Computed values

We ran DFT (r2SCAN) on LiGdCl2 [P63/mmc] and found that its net spin moment is 0.00 μB/atom.
When F on Se's site in Mg2Al2Se5 [P-3m1] (site 2d at 1/3 2/3 0.81, in the growth that favours it most) is calculated with r2SCAN+rVV10 with HSE06 band edges, the formation energy in the +1 charge state with the Fermi level at the valence band maximum is -0.50 eV and the formation energy in the -1 charge state with the Fermi level at the valence band maximum is 3.17 eV.
When Br6LiOsRb [P312, #149] is calculated with r2SCAN+rVV10, the NN Os–Br separation is 2.49 angstrom, the NN Li–Br separation is 2.66 angstrom and the NN Rb–Br separation is 3.38 angstrom.
We ran r2SCAN with HSE06 band edges on a missing Zr atom (v_Zr) in O9Pb3Ti2Zr [Pmm2, #25] (remark: further charges may be stable) and found that its zero-phonon line energy E_ZPL for capture of an electron by the defect with charge 0 is 2.62 eV, its Franck–Condon shift for electron capture at charge 0 is 0.94 eV, its mean phonon energy ħω for electron capture at q = 0 is 116 meV, its classical barrier for nonradiative electron capture in the 0 charge state is 0.74 eV, its emission peak energy for radiative electron capture in charge state 0 is 1.68 eV and its photoluminescence linewidth at 300 K for recombination of a conduction-band electron with the defect in charge state 0 is 0.79 eV.
When Ag2PdBr8 [C2/m] is calculated with r2SCAN+SOC, the valence-band spin splitting is 0.00 meV, the spin-splitting coefficient αVB is 0.00 eV Å, the magnitude of the conduction-band spin splitting is 0.00 meV and the coefficient α of the linear-in-k spin splitting in the conduction band is 0.00 eV Å.
When Ta0.78Ti0.17Si0.05O2.39 glass is calculated with r2SCAN+rVV10 (remark: a learned potential made the glass), the mass density is 6.757 g/cm3, the E-modulus is 93.655 GPa, the avg. CN of cations is 5.441, the avg. bond length is 1.929 angstrom and the per-atom formation energy is -3.050 eV/atom.
When Hf3MgN [Pm-3m, #221] is calculated with r2SCANh, the net spin moment is 0.00 μB/atom.
When Mg4STe3 [P3m1] is calculated with PET-OMat-S (machine-learned potential) (remark: without LO-TO splitting), the highest phonon wavenumber at q = 0 (without LO–TO splitting) is 354 1/cm.